r2SCAN predicts that gallium tantalate (C2/m, monoclinic) (T = 300 K) has a median free path ℓ of the phonons that carry heat of 67 nm, a median speed of heat-carrying phonons of 2.9 km/s and a median phonon scattering time for heat-carrying modes of 17 ps.

r2SCAN predicts that Ba₂VN₃ (Cmce, orthorhombic) (T = 600 K) has a median free path ℓ of the phonons that carry heat of 3.3 nm, a median speed of heat-carrying phonons of 2.4 km/s and a median phonon scattering time for heat-carrying modes of 1.9 ps.

r2SCAN predicts that Ag2Al2TeS3 (C2) (at 300 K) has a median free path ℓ of the phonons that carry heat of 8.5 nm, a median speed of heat-carrying phonons of 1.6 km/s and a median phonon scattering time for heat-carrying modes of 5.8 ps.

r2SCAN predicts that Sm4Si2O7S3 (I41/amd) (at 600 K) has a median free path ℓ of the phonons that carry heat of 3.6 nm, a median speed of heat-carrying phonons of 2.7 km/s and a median phonon scattering time for heat-carrying modes of 1.5 ps.